| Crystal | Symmetry | Theory | Result |
|---|---|---|---|
| Cs2BiPO4 | C2 | GGA-PBEsol | unit cell volume 359.7 Å³; number of formula units Z 2 |
| Fe4IrIn5 | P4/mmm | GGA-PBEsol | unit cell volume (10 atoms) 156.3 Å³; volume per atom 15.63 Å³ |